First-principles data

compound; space group; functional; unit cell volume (hexagonal axes) [Å³]; number of atoms in the cell
InY4Zn2Al; R-3m; r2SCAN+D3(BJ); 563.6; 24